Computed values

CuCrSe2 (copper chromium diselenide) (R3m, rhombohedral), neutral Cr vacancy, Cr-rich regime by r2SCAN → unrelaxed defect formation energy 2.71 eV
Cl6MnPuTl (P-31c, trigonal) by r2SCAN+U+rVV10 → E_f -1.84 eV/atom